DFT results

We ran r²SCAN+rVV10 on Pr3Au3Sb4 in I-43d (at 300 K) and found that its κ_lat is 1.7 W/(m·K), its lattice thermal conductivity κ_l in the absence of isotopic disorder is 1.8 W/(m·K), its polycrystalline lattice thermal conductivity (100 nm grain size) is 1.1 W/(m·K), its thermal diffusivity of the lattice is 1.1 mm²/s, its isochoric heat capacity per unit volume is 1.58 MJ/(m³ K) and its anharmonic linewidth/frequency (heat-capacity-weighted, %) is 1.4.
We ran r²SCAN+U on GdMn2O5 in Pbam (at 600 K) and found that its phononic part of the thermal conductivity for heat flow along the crystallographic a axis is 4.3 W/(m·K), its b-direction phonon thermal conductivity k_ph is 5.5 W/(m·K) and its κ_L along c is 6.5 W/(m·K).
We ran r2SCAN meta-GGA on pyrochlore Dy₂Tc₂O₇ (at T = 300 K) and found that its κ_lat is 3.3 W/(m·K), its lattice thermal conductivity κ_l in the absence of isotopic disorder is 3.3 W/(m·K), its polycrystalline lattice thermal conductivity (100 nm grain size) is 2.3 W/(m·K), its thermal diffusivity of the lattice is 1.2 mm²/s, its isochoric heat capacity per unit volume is 2.66 MJ/(m³ K) and its anharmonic linewidth/frequency (heat-capacity-weighted, %) is 3.8.
We ran r²SCAN+U on Y₄CoCr₃O₁₂ in P1̄, No. 2 (at T = 300 K) and found that its phononic part of the thermal conductivity for heat flow along the crystallographic a axis is 10 W/(m·K), its b-direction phonon thermal conductivity k_ph is 9.6 W/(m·K) and its κ_L along c is 9.9 W/(m·K).
When MnSnO₄ in Cmmm, No. 65 (at T = 600 K) is calculated with r²SCAN+U, the κ_lat is 17 W/(m·K), the lattice thermal conductivity κ_l in the absence of isotopic disorder is 17 W/(m·K), the polycrystalline lattice thermal conductivity (100 nm grain size) is 12 W/(m·K), the thermal diffusivity of the lattice is 4.9 mm²/s, the isochoric heat capacity per unit volume is 3.53 MJ/(m³ K) and the anharmonic linewidth/frequency (heat-capacity-weighted, %) is 1.9.
When Mn3Al9Si in P63/mmc (at 600 K) is calculated with r2SCAN meta-GGA (remark: metallic, and in good metals electrons carry most of the heat; the lattice part leaves out scattering by electrons, so may be too high), the κ_lat is 3.6 W/(m·K), the lattice thermal conductivity κ_l in the absence of isotopic disorder is 3.7 W/(m·K), the polycrystalline lattice thermal conductivity (100 nm grain size) is 3.1 W/(m·K), the thermal diffusivity of the lattice is 1.3 mm²/s, the isochoric heat capacity per unit volume is 2.81 MJ/(m³ K) and the anharmonic linewidth/frequency (heat-capacity-weighted, %) is 1.7.
We ran r2SCAN meta-GGA on Ba₂LaRuO₆ in C2/m, No. 12 (at T = 300 K) and found that its phononic part of the thermal conductivity for heat flow along the crystallographic a axis is 1.7 W/(m·K), its b-direction phonon thermal conductivity k_ph is 1.5 W/(m·K) and its κ_L along c is 1.7 W/(m·K).
When wurtzite-derived ZnTiN₂ (at T = 600 K) is calculated with r2SCAN meta-GGA, the phononic part of the thermal conductivity for heat flow along the crystallographic a axis is 11 W/(m·K), the b-direction phonon thermal conductivity k_ph is 11 W/(m·K) and the κ_L along c is 11 W/(m·K).
We ran r²SCAN+U on CaMgNiF₆ in P3̄1c, No. 163 (at T = 300 K) and found that its phononic part of the thermal conductivity for heat flow along the crystallographic a axis is 8.2 W/(m·K), its b-direction phonon thermal conductivity k_ph is 8.2 W/(m·K) and its κ_L along c is 5.7 W/(m·K).
When CaY2S4 in Pnma (at 600 K) is calculated with r2SCAN meta-GGA, the phononic part of the thermal conductivity for heat flow along the crystallographic a axis is 1.6 W/(m·K), the b-direction phonon thermal conductivity k_ph is 2.6 W/(m·K) and the κ_L along c is 1.4 W/(m·K).
We ran r2SCAN meta-GGA on YTiO₃F in C2/m, No. 12 (at T = 300 K) and found that its phononic part of the thermal conductivity for heat flow along the crystallographic a axis is 3.8 W/(m·K), its b-direction phonon thermal conductivity k_ph is 6.1 W/(m·K) and its κ_L along c is 3.1 W/(m·K).
We ran r2SCAN meta-GGA on Cu₃PtO₆ in R3, No. 146 (at T = 600 K) and found that its κ_lat is 4.5 W/(m·K), its lattice thermal conductivity κ_l in the absence of isotopic disorder is 4.5 W/(m·K), its polycrystalline lattice thermal conductivity (100 nm grain size) is 3.5 W/(m·K), its thermal diffusivity of the lattice is 1.2 mm²/s, its isochoric heat capacity per unit volume is 3.87 MJ/(m³ K) and its anharmonic linewidth/frequency (heat-capacity-weighted, %) is 3.8.
When CuCd₂InS₄ in I4̄2m, No. 121 (at T = 300 K) is calculated with r2SCAN meta-GGA, the phononic part of the thermal conductivity for heat flow along the crystallographic a axis is 7.9 W/(m·K), the b-direction phonon thermal conductivity k_ph is 7.9 W/(m·K) and the κ_L along c is 7.9 W/(m·K).
We ran r2SCAN meta-GGA on kyawthuite (BiSbO₄) (at T = 600 K) and found that its phononic part of the thermal conductivity for heat flow along the crystallographic a axis is 4.0 W/(m·K), its b-direction phonon thermal conductivity k_ph is 3.3 W/(m·K) and its κ_L along c is 4.5 W/(m·K).
We ran r2SCAN meta-GGA on Ho(SeO₃)F in P2₁/c, No. 14 (at T = 300 K) and found that its κ_lat is 2.9 W/(m·K), its lattice thermal conductivity κ_l in the absence of isotopic disorder is 2.9 W/(m·K), its polycrystalline lattice thermal conductivity (100 nm grain size) is 2.2 W/(m·K), its thermal diffusivity of the lattice is 1.2 mm²/s, its isochoric heat capacity per unit volume is 2.47 MJ/(m³ K) and its anharmonic linewidth/frequency (heat-capacity-weighted, %) is 2.2.
When Sr₂Hf₃S₈ in C2/m, No. 12 (at T = 300 K) is calculated with r²SCAN+rVV10, the κ_lat is 3.5 W/(m·K), the lattice thermal conductivity κ_l in the absence of isotopic disorder is 3.6 W/(m·K), the polycrystalline lattice thermal conductivity (100 nm grain size) is 2.1 W/(m·K), the thermal diffusivity of the lattice is 2.3 mm²/s, the isochoric heat capacity per unit volume is 1.51 MJ/(m³ K) and the anharmonic linewidth/frequency (heat-capacity-weighted, %) is 2.0.
When HfZr2Pd4Sb4 in I-42m (at 600 K) is calculated with r2SCAN meta-GGA, the phononic part of the thermal conductivity for heat flow along the crystallographic a axis is 3.5 W/(m·K), the b-direction phonon thermal conductivity k_ph is 3.5 W/(m·K) and the κ_L along c is 3.6 W/(m·K).
When Mg₂Co₃O₈ in P1̄, No. 2 (at T = 300 K) is calculated with r²SCAN+U, the κ_lat is 19 W/(m·K), the lattice thermal conductivity κ_l in the absence of isotopic disorder is 19 W/(m·K), the polycrystalline lattice thermal conductivity (100 nm grain size) is 11 W/(m·K), the thermal diffusivity of the lattice is 6.4 mm²/s, the isochoric heat capacity per unit volume is 2.98 MJ/(m³ K) and the anharmonic linewidth/frequency (heat-capacity-weighted, %) is 0.99.
When Ca₄N₂S in Cmcm, No. 63 (at T = 600 K) is calculated with r2SCAN meta-GGA, the phononic part of the thermal conductivity for heat flow along the crystallographic a axis is 2.7 W/(m·K), the b-direction phonon thermal conductivity k_ph is 1.9 W/(m·K) and the κ_L along c is 2.0 W/(m·K).
We ran r²SCAN+rVV10 on Ba2P2S6 in P21/c (at 600 K) and found that its κ_lat is 0.77 W/(m·K), its lattice thermal conductivity κ_l in the absence of isotopic disorder is 0.77 W/(m·K), its polycrystalline lattice thermal conductivity (100 nm grain size) is 0.63 W/(m·K), its thermal diffusivity of the lattice is 0.50 mm²/s, its isochoric heat capacity per unit volume is 1.56 MJ/(m³ K) and its anharmonic linewidth/frequency (heat-capacity-weighted, %) is 5.1.
When RhSF in P3m1, No. 156 (at T = 600 K) is calculated with r²SCAN+rVV10, the phononic part of the thermal conductivity for heat flow along the crystallographic a axis is 24 W/(m·K), the b-direction phonon thermal conductivity k_ph is 24 W/(m·K) and the κ_L along c is 1.6 W/(m·K).
When BiGeSbO6 in P-31c (at 600 K) is calculated with r2SCAN meta-GGA, the κ_lat is 3.3 W/(m·K), the lattice thermal conductivity κ_l in the absence of isotopic disorder is 3.3 W/(m·K), the polycrystalline lattice thermal conductivity (100 nm grain size) is 2.9 W/(m·K), the thermal diffusivity of the lattice is 1.1 mm²/s, the isochoric heat capacity per unit volume is 2.99 MJ/(m³ K) and the anharmonic linewidth/frequency (heat-capacity-weighted, %) is 3.1.
We ran r2SCAN meta-GGA on MgS in R3m (at 300 K) and found that its κ_lat is 34 W/(m·K), its lattice thermal conductivity κ_l in the absence of isotopic disorder is 36 W/(m·K), its polycrystalline lattice thermal conductivity (100 nm grain size) is 18 W/(m·K), its thermal diffusivity of the lattice is 21 mm²/s, its isochoric heat capacity per unit volume is 1.60 MJ/(m³ K) and its anharmonic linewidth/frequency (heat-capacity-weighted, %) is 0.63.
We ran r2SCAN meta-GGA on ThWO₄(TeO₃) in P2₁/c, No. 14 (at T = 300 K) and found that its κ_lat is 1.9 W/(m·K), its lattice thermal conductivity κ_l in the absence of isotopic disorder is 1.9 W/(m·K), its polycrystalline lattice thermal conductivity (100 nm grain size) is 1.6 W/(m·K), its thermal diffusivity of the lattice is 0.80 mm²/s, its isochoric heat capacity per unit volume is 2.32 MJ/(m³ K) and its anharmonic linewidth/frequency (heat-capacity-weighted, %) is 2.9.
We ran r2SCAN meta-GGA on Y₄N₂Se₂S in C2/m, No. 12 (at T = 300 K) and found that its phononic part of the thermal conductivity for heat flow along the crystallographic a axis is 5.7 W/(m·K), its b-direction phonon thermal conductivity k_ph is 8.6 W/(m·K) and its κ_L along c is 5.4 W/(m·K).
We ran r²SCAN+rVV10 on Rb₂PoSe₄ in C2/m, No. 12 (at T = 300 K) and found that its κ_lat is 0.95 W/(m·K), its lattice thermal conductivity κ_l in the absence of isotopic disorder is 0.95 W/(m·K), its polycrystalline lattice thermal conductivity (100 nm grain size) is 0.80 W/(m·K), its thermal diffusivity of the lattice is 0.76 mm²/s, its isochoric heat capacity per unit volume is 1.24 MJ/(m³ K) and its anharmonic linewidth/frequency (heat-capacity-weighted, %) is 3.1.
We ran r2SCAN meta-GGA on PbO2 in Pnma (at 300 K) and found that its κ_lat is 5.3 W/(m·K), its lattice thermal conductivity κ_l in the absence of isotopic disorder is 5.3 W/(m·K), its polycrystalline lattice thermal conductivity (100 nm grain size) is 3.9 W/(m·K), its thermal diffusivity of the lattice is 2.1 mm²/s, its isochoric heat capacity per unit volume is 2.54 MJ/(m³ K) and its anharmonic linewidth/frequency (heat-capacity-weighted, %) is 3.4.
When Hf₂TiNi₂Rh₂As₄ in Pm, No. 6 (at T = 600 K) is calculated with r2SCAN meta-GGA (remark: metallic, and in good metals electrons carry most of the heat; the lattice part leaves out scattering by electrons, so may be too high), the κ_lat is 2.0 W/(m·K), the lattice thermal conductivity κ_l in the absence of isotopic disorder is 2.0 W/(m·K), the polycrystalline lattice thermal conductivity (100 nm grain size) is 1.5 W/(m·K), the thermal diffusivity of the lattice is 0.79 mm²/s, the isochoric heat capacity per unit volume is 2.54 MJ/(m³ K) and the anharmonic linewidth/frequency (heat-capacity-weighted, %) is 3.3.
When NaNdS₂ in R3̄m, No. 166 (at T = 600 K) is calculated with r2SCAN meta-GGA, the phononic part of the thermal conductivity for heat flow along the crystallographic a axis is 1.9 W/(m·K), the b-direction phonon thermal conductivity k_ph is 1.9 W/(m·K) and the κ_L along c is 0.87 W/(m·K).
We ran r2SCAN meta-GGA on Ba2Cu2P2Te2O13 in C2/c (at 300 K) and found that its κ_lat is 1.3 W/(m·K), its lattice thermal conductivity κ_l in the absence of isotopic disorder is 1.3 W/(m·K), its polycrystalline lattice thermal conductivity (100 nm grain size) is 1.2 W/(m·K), its thermal diffusivity of the lattice is 0.59 mm²/s, its isochoric heat capacity per unit volume is 2.17 MJ/(m³ K) and its anharmonic linewidth/frequency (heat-capacity-weighted, %) is 3.7.
We ran r²SCAN+rVV10 on K₂PdP₂ in Cmcm, No. 63 (at T = 300 K) and found that its phononic part of the thermal conductivity for heat flow along the crystallographic a axis is 1.1 W/(m·K), its b-direction phonon thermal conductivity k_ph is 0.93 W/(m·K) and its κ_L along c is 1.7 W/(m·K).
When Rb₂CuCl₄ in Cmce, No. 64 (at T = 300 K) is calculated with r²SCAN+rVV10, the phononic part of the thermal conductivity for heat flow along the crystallographic a axis is 0.64 W/(m·K), the b-direction phonon thermal conductivity k_ph is 0.81 W/(m·K) and the κ_L along c is 0.81 W/(m·K).